When Bi2GeTe4 (R3m) is calculated with HSE06+D3, the unit-cell volume (hexagonal axes) is 653.1 Å³, the number of atoms in the cell is 21 and the volume per atom is 31.10 Å³.

We ran PBEsol on Sn2NbTaZrHf (Aem2) and found that its unit-cell volume (24 atoms) is 492.2 Å³.

We ran r2SCAN on TiCrC2 (P63/mmc) and found that its unit-cell volume is 72.80 Å³ and its number of atoms in the cell is 8.

When Au2AgAsS4 (Pmn2_1) is calculated with MACE-MPA-0 (machine-learned potential), the unit-cell volume is 388.4 Å³ and the number of formula units Z is 2.

We ran PBEsol on Cd4BeSeTe4 (R3m) and found that its unit-cell volume (hexagonal axes, Z = 3) is 913.5 Å³.

When Hf2N (P-3m1) is calculated with r2SCAN, the unit-cell volume (3 atoms) is 46.38 Å³.

When SrCa(CO3)2 (P21/m) is calculated with r2SCAN, the unit-cell volume is 240.8 Å³ and the number of formula units Z is 2.

We ran r²SCAN+U on V2Ti3O9 (C2/c) and found that its unit-cell volume (56 atoms) is 581.3 Å³ and its volume per atom is 10.38 Å³.

When Au (Im-3m) is calculated with CHGNet 0.3.0 (machine-learned potential), the unit-cell volume (2 atoms) is 36.37 Å³ and the volume per atom is 18.18 Å³.

We ran PBEsol on RuW (Cmmm) and found that its unit-cell volume is 116.7 Å³ and its number of formula units Z is 4.

When M-TaYO4 (C2/c) is calculated with SevenNet-l3i5 (machine-learned potential), the unit-cell volume is 303.4 Å³ and the number of atoms in the cell is 24.

When Ti2NbSSe5 (P3m1) is calculated with rev-vdW-DF2, the unit-cell volume (9 atoms) is 190.5 Å³.

We ran PBE on TiCaNP (R3m) and found that its unit-cell volume (hexagonal axes, 12 atoms) is 180.9 Å³.

We ran PET-OMAD-S (machine-learned potential) on Cd4SeTe3 (R3m) and found that its unit-cell volume (hexagonal axes) is 783.8 Å³ and its number of formula units Z is 3.

When WTa3Ti2C3 (P3m1) is calculated with rev-vdW-DF2, the unit-cell volume (Z = 1) is 119.0 Å³.

We ran PET-OMat-S (machine-learned potential) on Bi2VK3O9 (P4/mmm) and found that its unit-cell volume is 217.8 Å³, its number of atoms in the cell is 15 and its volume per atom is 14.52 Å³.

We ran PBEsol+D4 on Li4K2PSb (Pmm2) and found that its unit-cell volume is 188.5 Å³, its number of formula units Z is 1 and its volume per atom is 23.56 Å³.

When AlSiO3 (P-31m) is calculated with HSE06, the unit-cell volume is 107.2 Å³, the number of formula units Z is 2 and the volume per atom is 10.72 Å³.

We ran PBE on Al5InN3P3 (P3m1) and found that its unit-cell volume is 192.5 Å³, its number of formula units Z is 1 and its volume per atom is 16.04 Å³.

When SnMgN2 (Pna2_1) is calculated with HSE06, the unit-cell volume is 221.3 Å³ and the number of atoms in the cell is 16.

We ran SevenNet-l3i5 (machine-learned potential) on HfMoNiGa5 (Pmm2) and found that its unit-cell volume (8 atoms) is 124.0 Å³.

We ran r2SCAN on V2Ta4Ge3C3 (C2/c) and found that its unit-cell volume is 641.8 Å³, its number of atoms in the cell is 48 and its volume per atom is 13.37 Å³.

When Pb3Sn2Si3 (Cm) is calculated with r2SCAN, the unit-cell volume is 496.7 Å³ and the number of formula units Z is 2.

When GaAgSeS (I2_12_12_1) is calculated with LDA, the unit-cell volume (16 atoms) is 352.1 Å³ and the volume per atom is 22.01 Å³.

We ran r2SCAN on PrRbO2 (R-3m) and found that its unit-cell volume (hexagonal axes) is 231.8 Å³ and its number of formula units Z is 3.

We ran PBE on Li3RuO4 (P2/c) and found that its unit-cell volume (Z = 2) is 147.0 Å³.

We ran HSE06 on LiBC (P6_3/mmc) and found that its unit-cell volume (Z = 2) is 45.18 Å³ and its volume per atom is 7.530 Å³.

We ran PET-MAD-S 1.6 (machine-learned potential) on ZnTi3N2 (P6_3/mmc) and found that its unit-cell volume (Z = 2) is 140.4 Å³.

When LaZnCu4 (F-43m) is calculated with PET-OMat-S (machine-learned potential), the unit-cell volume (Z = 4) is 382.7 Å³ and the volume per atom is 15.95 Å³.

When AuCuPdSn (P3m1) is calculated with PET-OMat-S (machine-learned potential), the unit-cell volume is 76.78 Å³ and the number of atoms in the cell is 4.

We ran HSE06 on ScCuSn (P63mc) and found that its unit-cell volume (Z = 2) is 115.2 Å³ and its volume per atom is 19.19 Å³.

When GaP (P4_2/mnm) is calculated with PBEsol, the unit-cell volume is 169.8 Å³ and the number of formula units Z is 4.